Within r²SCAN+rVV10, Mn2CrTe6 [P-31m, No. 162] is found to have a volume of 26.4 Å³ per atom.